First-principles data

Task: estimate the r2SCAN result for Ag₂UO₂(PO₄)₂ (C2/m, no. 12).
Answer: electron occupation of the 4d subshell per silver atom 9.4, occupied Ag 4d band centre relative to the VBM -2.86 eV, electron occupation of the 6d subshell per uranium atom 1.6, occupied U 6d band centre relative to the VBM -4.01 eV, electron occupation of the 5f subshell per uranium atom 2.5 and occupied U 5f band centre relative to the VBM -2.21 eV

Task: estimate the r2SCAN result for MoPt₆Al (P4/mmm, no. 123).
Answer: electron occupation of the 4d subshell per molybdenum atom 5.0, Mo 4d-band center vs. E_F (occupied states) -3.61 eV, electron occupation of the 5d subshell per platinum atom 8.9, Pt 5d-band center vs. E_F (occupied states) -4.00 eV, electron occupation of the 3p subshell per aluminum atom 2.1 and Al 3p-band center vs. E_F (occupied states) -5.20 eV